Calculated properties

crystal	space group	case	theory	remark	result
orthorhombic Te	No. 69	-	rev-vdW-DF2	doubtful	mean distance to the closest neighbouring atom 2.953 Å; lattice constant a 4.124 Å; c-axis lattice parameter 12.15 Å; mean first-shell distance at the Te site 2.953 Å
Ru2IrCuAl2	P4/mmm	(101) surface, 8.4 Å film	DFT-r2SCAN	-	mean distance to the closest neighbouring atom 2.485 Å; geometric slab thickness excluding atomic radii 7.104 Å; min. internuclear distance 2.421 Å
monoclinic CdO₄PbZn	No. 10	cell parameters taken from CdZnSnO₄	DFT-r2SCAN	-	mean distance to the closest neighbouring atom 2.087 Å; average distance from the Pb site to its 6 nearest neighbors 2.148 Å
tetragonal Co₃Cr	No. 139	+1% biaxial (001) strain at constant perpendicular cell length	DFT-PBEsol	doubtful	mean distance to the closest neighbouring atom 2.448 Å; d_min(Cr–first shell) 2.448 Å; longest Cr–X distance (X = first-shell neighbor) 2.462 Å
tetragonal AsCa₂PSn₂(110) surface	No. 99	t_film = 8.9 Å	DFT-r2SCAN	-	mean distance to the closest neighbouring atom 2.630 Å; geometric slab thickness excluding atomic radii 6.230 Å; min. internuclear distance 2.449 Å
trigonal S₄Se₂SnTa₂	No. 156	+2.4% biaxial (0001) strain at constant perpendicular cell length	r2SCAN+D3(BJ)	-	mean distance to the closest neighbouring atom 2.578 Å; d_min(Se–first shell) 2.684 Å; longest Se–X distance (X = first-shell neighbor) 2.687 Å
orthorhombic Ba₄O₈RuTi	No. 65	[010] axis strained by -1.5%, remaining dimensions unchanged	DFT-HSE06	-	mean distance to the closest neighbouring atom 2.170 Å; d_min(Ba–first shell) 2.679 Å; longest Ba–X distance (X = first-shell neighbor) 2.849 Å
hexagonal AsRhSc(101̄0) surface	No. 189	t_film = 11.4 Å	DFT-r2SCAN	-	mean distance to the closest neighbouring atom 2.590 Å; geometric slab thickness excluding atomic radii 10.20 Å; min. internuclear distance 2.491 Å
tetragonal Ag₂AuZn	No. 123	-	DFT-r2SCAN	-	mean distance to the closest neighbouring atom 2.824 Å; lattice constant a 3.994 Å; c-axis lattice parameter 4.139 Å; average distance from the Ag site to its 12 nearest neighbors 2.859 Å
MoCu5	Cmmm	on the lattice of MoNi5	DFT-r2SCAN	-	mean distance to the closest neighbouring atom 2.468 Å; average distance from the Cu site to its 12 nearest neighbors 2.508 Å
orthorhombic Hf₂NbRh₆Zn₃	No. 71	[010] axis strained by -2.25%, remaining dimensions unchanged	DFT-r2SCAN	-	mean distance to the closest neighbouring atom 2.648 Å; d_min(Rh–first shell) 2.632 Å; longest Rh–X distance (X = first-shell neighbor) 3.150 Å
monoclinic Ag₄Cu₃Ni	No. 12	cell parameters taken from Ag₄PtCu₃	DFT-r2SCAN	-	mean distance to the closest neighbouring atom 2.731 Å; average distance from the Ni site to its 12 nearest neighbors 2.769 Å
AlIn₈	-	film, in (100) orientation,, thickness of about 10 Å, with substitution of the outermost In by Pb	DFT-PBEsol	-	mean distance to the closest neighbouring atom 3.082 Å; z_max − z_min of the atomic positions 7.916 Å; substituent–host nearest-neighbor distance in the film 3.082 Å
moganite (SiO2)	C2/c	+3% biaxial strain in the (100) plane, other dimensions held	DFT-r2SCAN	-	mean distance to the closest neighbouring atom 1.613 Å; d_min(O–first shell) 1.612 Å; longest O–X distance (X = first-shell neighbor) 1.619 Å
γ′-NNi₄	-	+2.4% biaxial (001) strain at constant perpendicular cell length	DFT-r2SCAN	-	mean distance to the closest neighbouring atom 2.022 Å; d_min(Ni–first shell) 1.845 Å; longest Ni–X distance (X = first-shell neighbor) 2.673 Å
monoclinic GePbSe₈Sn₂	No. 10	+3% shear, axes [100] and [010]	rVV10	-	mean distance to the closest neighbouring atom 2.794 Å; d_min(Sn–first shell) 2.778 Å; longest Sn–X distance (X = first-shell neighbor) 2.881 Å